First-principles data

crystal, space group, system, method, remark, result, experiment
CaAlO(BO3), "Ccc2, #37", Al_B, DD-RSH-CAM, further charges may be stable, transition level above valence band (+2/0) 2.41 eV; transition level below conduction band (+2/0) 6.82 eV; transition level above valence band (0/-1) 8.33 eV; transition level below conduction band (0/-1) 0.91 eV; transition level above valence band (-1/-2) 8.77 eV; transition level below conduction band (-1/-2) 0.47 eV, -
Mg2Ga3Al3, "Pmmm, #47", -, r2SCAN meta-GGA, -, permittivity at 633 nm (ε1) -43; permittivity at 633 nm (ε2) 32, -
Mn2CoNi2PtAl2, "P-4m2, #115", -, r2SCAN meta-GGA, -, states at the Fermi level 0.26 per eV per atom, -
Y2MnS4, Cmc21, "(100) surface, ending in Y2MnS4 over Y2MnS4", r2SCAN meta-GGA, -, surface energy 0.90 J/m2, -
Sr2MgCu3Ge4, "P-4m2, #115", -, r2SCAN meta-GGA, -, bulk modulus 70 GPa, -
P42/mbc PdSe(001) covered by Cmcm ScGe(010), -, -, r2SCAN+rVV10, -, shortest distance across 2.32 Å; interface dipole -2.01 eV, -
SrMgVF6, "P-31c, #163", at 300 K, r2SCAN+U, -, lattice thermal conductivity (a) 4.3 W/(m K); lattice thermal conductivity (b) 4.3 W/(m K); lattice thermal conductivity (c) 3.6 W/(m K), -
K3CdF7, "Cm, #8", -, r2SCAN meta-GGA, -, hole mass (at 7° from a) 16 m_e, -
RbPt2S3, "R-3m, #166", -, r2SCAN with spin–orbit coupling, -, valence spin splitting 0.00 meV; valence spin splitting coefficient α 0.00 eV Å; conduction spin splitting 0.00 meV; conduction spin splitting coefficient α 0.00 eV Å, -
YCu2Si2, I4/mmm, "(001) surface, ending in Y over Si and, on the other side, ending in Si over 2 Cu", r2SCAN meta-GGA, -, mean surface energy 2.00 J/m²; mean tensile surface stress averaged over directions -0.5 N/m, -
Sc2As, "P4/nmm, #129", "(101) facet, 13.9 Å film", GGA-PBEsol, -, surface energy 1.70 J/m2, -
Ba2CaCuCr2F14, "C2/c, #15", -, r2SCAN+U, -, calculated band gap 1.67 eV, -
lithium hexafluoroarsenate (LiAsF6), "R-3, #148", -, r2SCAN meta-GGA, -, highest polar longitudinal frequency 753 cm-1, -
F-43m InP(110)/Fd-3m Ge(110) junction, -, -, r2SCAN+rVV10 with HSE06 band edges, -, valence offset (film less substrate) -0.92 eV, "the interface of Ge with InP: valence band offset 0.64 eV (Ge's edge is the higher, Ge overlayer on f substrate, photoemission)"
Co3CuAu5In6, "P31m, #157", middle pair, r2SCAN meta-GGA, doubtful, net spin moment of the cell 10.8 μB, -
RhNiAl2, "P4/mmm, #123", -, GGA-PBEsol, -, volume 12.5 Å³/atom, -